Computed values

When LaIr2P (space group Cmcm) is calculated with r2SCAN, the volume of the conventional unit cell is 294.6 Å³ and the number of atoms in the cell is 16. We ran SevenNet-0+D3(BJ) (machine-learned potential) on GaAl2P3 (space group P3m1, trigonal) and found that its volume of the conventional unit cell is 121.3 Å³, its number of formula units Z is 1 and its volume per atom is 20.21 Å³. When HgGeS (space group Pmn21, orthorhombic) is calculated with PET-OMAD-S (machine-learned potential), the volume of the conventional unit cell is 134.9 Å³ and the number of formula units Z is 2. We ran r2SCAN on Li4US4 (space group C2/m, monoclinic) and found that its volume of the conventional unit cell (Z = 2) is 375.1 Å³ and its volume per atom is 20.84 Å³. We ran sX-LDA on AgSnSb (space group F-43m, cubic) and found that its volume of the conventional unit cell (Z = 4) is 307.9 Å³ and its volume per atom is 25.66 Å³. When Sb2S2Te (space group R3m, rhombohedral) is calculated with LDA, the volume of the conventional unit cell (hexagonal axes) is 378.7 Å³ and the number of formula units Z is 3. When SiH2 (space group Cmcm, orthorhombic) is calculated with r2SCAN+rVV10, the volume of the conventional unit cell is 155.4 Å³ and the number of atoms in the cell is 12. When CuZnV2O6 (space group P1) is calculated with r2SCAN+U, the volume of the conventional unit cell is 99.10 Å³ and the number of atoms in the cell is 10. When Pb2CdSe2Te (space group P-3m1, trigonal) is calculated with r2SCAN, the volume of the conventional unit cell (Z = 1) is 173.0 Å³. We ran PBEsol on PtSi (space group P213) and found that its volume of the conventional unit cell is 118.2 Å³, its number of atoms in the cell is 8 and its volume per atom is 14.77 Å³. When Ta5NbC6 (space group Pmmm, orthorhombic) is calculated with PET-MAD-S 1.6 (machine-learned potential), the volume of the conventional unit cell (Z = 1) is 133.5 Å³ and the volume per atom is 11.13 Å³. We ran PBE on Cu4I3Cl (space group P-43m, cubic) and found that its volume of the conventional unit cell is 210.2 Å³ and its number of formula units Z is 1. We ran PBEsol on SrCa2Au (space group P4mm, tetragonal) and found that its volume of the conventional unit cell (4 atoms) is 133.5 Å³. When RhSi4O10 (space group P4/ncc) is calculated with BEEF-vdW, the volume of the conventional unit cell (60 atoms) is 875.7 Å³. We ran PBE+D3 on Cd4SeS3 (space group P-43m, cubic) and found that its volume of the conventional unit cell is 206.2 Å³ and its number of atoms in the cell is 8. When CuGa2AsTe2 (space group I-4m2) is calculated with PBEsol, the volume of the conventional unit cell is 304.5 Å³ and the number of atoms in the cell is 12. When Hf2CN (space group R-3m, rhombohedral) is calculated with optB86b-vdW, the volume of the conventional unit cell (hexagonal axes, Z = 3) is 144.4 Å³. We ran rev-vdW-DF2 on CuAs2O4 (space group P42/mbc, tetragonal) and found that its volume of the conventional unit cell (Z = 4) is 418.8 Å³. When Pb2TiO4 (space group P42/mbc, tetragonal) is calculated with r2SCAN+U, the volume of the conventional unit cell (28 atoms) is 456.1 Å³. We ran PET-OMAD-S (machine-learned potential) on HfTiGe2 (space group Amm2) and found that its volume of the conventional unit cell is 135.8 Å³, its number of formula units Z is 2 and its volume per atom is 16.98 Å³. When Cd3SbCl3 (space group Pm-3m) is calculated with LDA, the volume of the conventional unit cell is 169.4 Å³, the number of atoms in the cell is 7 and the volume per atom is 24.21 Å³. We ran r2SCAN+rVV10 on IrAsS (space group Pbca, orthorhombic) and found that its volume of the conventional unit cell (24 atoms) is 395.5 Å³ and its volume per atom is 16.48 Å³. When FrK2NbO4 (space group I-42m) is calculated with PET-MAD-S 1.6 (machine-learned potential), the volume of the conventional unit cell is 354.5 Å³ and the number of formula units Z is 2. When NaCa2Ta3O10 (space group P21, monoclinic) is calculated with r2SCAN, the volume of the conventional unit cell is 434.2 Å³, the number of formula units Z is 2 and the volume per atom is 13.57 Å³. When LaAlH6 (space group R-3m, rhombohedral) is calculated with LDA, the volume of the conventional unit cell (hexagonal axes, 24 atoms) is 220.0 Å³. When AuAgSn (space group P4/nmm, tetragonal) is calculated with r2SCAN, the volume of the conventional unit cell is 122.0 Å³, the number of atoms in the cell is 6 and the volume per atom is 20.34 Å³. We ran r2SCAN+rVV10 on NbTiB4 (space group P6/mmm, hexagonal) and found that its volume of the conventional unit cell (6 atoms) is 52.97 Å³. We ran r2SCAN+rVV10 on Sb (space group Pm-3m, cubic) and found that its volume of the conventional unit cell is 29.08 Å³ and its number of atoms in the cell is 1. When TlCuBeSe2 (space group Cmme, orthorhombic) is calculated with r2SCAN, the volume of the conventional unit cell is 415.4 Å³ and the number of atoms in the cell is 20. We ran PBE on Mg2CoH7 (space group Fm-3m, cubic) and found that its volume of the conventional unit cell is 266.4 Å³ and its number of formula units Z is 4. We ran r2SCAN on Nb3MoO8 (space group Cm, monoclinic) and found that its volume of the conventional unit cell is 318.7 Å³, its number of atoms in the cell is 24 and its volume per atom is 13.28 Å³. When LuRhIn (space group Pnma, orthorhombic) is calculated with PBE, the volume of the conventional unit cell is 249.4 Å³ and the number of atoms in the cell is 12.